CdI2-type magnesium iodide by r2SCAN+rVV10 => shear modulus 11 GPa, Young's modulus E 26 GPa
BaSr2Au4 (space group Immm) by DFT (r2SCAN) => bulk modulus 46 GPa
Li2ZnF4 (space group C2/m) by DFT (r2SCAN) => effective mass of holes in a direction inclined at 27° to [101] 2.4 m0, hole eff. mass (b direction) 3.8 m0, effective mass of holes in a direction inclined at 15° to [10−1] 36 m0
SrAl3(BO3)4 (space group R32) by DFT (r2SCAN) => density of states effective mass for electrons 6.8 m0, effective density of states in the conduction band at 300 K 4.4e+20 cm^-3, hole eff. mass 5.4 m0, valence band DOS mass 6.4 m0, hole effective density of states (Nv) at 300 K 4.1e+20 cm^-3, energy separation to the next valence band of the same spin 0.00 eV
LaYSi3 (space group Cmcm) by DFT (r2SCAN) => absorption cross section per particle volume (C_abs/V) for a small sphere immersed in water, 400 to 700 nm 18 μm²/μm³, absorption cross section per particle volume (C_abs/V) for a small sphere immersed in water, 700 to 1350 nm 4.9 μm²/μm³
Li2Mn2Cl7 (space group C2/m) by r2SCAN+U+rVV10 => energy above hull (E_hull) 90 meV atom⁻¹, mass density 2.30 g cm⁻³
V2CSb (space group P6_3/mmc), +1.5% biaxial strain in the (0001) plane by DFT (r2SCAN) => strain perpendicular to the (0001) plane -1.108 %
YAB (YAl3(BO3)4) (space group R32), Si on Al's site by r2SCAN with HSE06 band edges => emission linewidth at 300 K for hole capture by the 0 charge state 1.11 eV
DyPSe3S (space group P-1), S vacancy by r2SCAN+rVV10 with HSE06 band edges (remark: further charges may be stable) => number of singly occupied orbitals in the +1 charge state 1, number of singly occupied orbitals in the 0 charge state 0.00
Zr5CBi3 (space group P6_3/mcm) by DFT (r2SCAN) => plasma frequency 2.32 eV, RMS Fermi velocity 2.57 ×10⁵ m/s, ρλ 26.2 ×10⁻¹⁶ Ω m², ħω_p,min 1.69 eV, largest principal value of ωp 3.23 eV, best-axis ρλ 15.2 ×10⁻¹⁶ Ω m²
ZrSnSi2O7 (space group C2) by r2SCAN shifted to the HSE06 gap => n at 589 nm along the indicatrix axis 21° from the crystallographic c axis 1.95, index of refraction for b-polarized light (589 nm) 2.00, index of refraction at 589 nm along a principal axis tilted 11° from a 2.06
MnRe on amorphous ZrO2 by r2SCAN with HSE06 band edges (remark: a learned potential made the glass; doubtful) => p-type SBH 3.684 eV
C8H8O14P2Sn4 (space group P21/c) by r2SCAN+rVV10 => P-site Vzz -2.86 ×10²¹ V/m², ηQ(P) 0.17
BaCoCm2S5 (space group I4/mcm) by r2SCAN shifted to the HSE06 gap => calculated energy difference ΔE (absorption onset minus band gap) 0.33 eV, photon energy at which the direct absorption coefficient reaches 10 μm⁻¹ 2.49 eV, 589 nm absorption coefficient due to k-conserving transitions 0.024 per μm, theoretical maximum power conversion efficiency of a 0.5 μm thick solar cell from direct absorption 14.7 %
hexagonal lanthana, (Si_La–O_i) defect complex by hybrid DFT (HSE06) => net spin moment at charge +2 1 μB, net spin moment at charge +1 0 μB, net spin moment at charge -1 0 μB
Ca2ZnO3 (space group Cmc2_1), at 600 K by DFT (r2SCAN) => a-axis phonon thermal conductivity κph 3.9 W/m·K, lattice thermal conductivity κl in the b direction 4.3 W/m·K, κL along c 8.2 W/m·K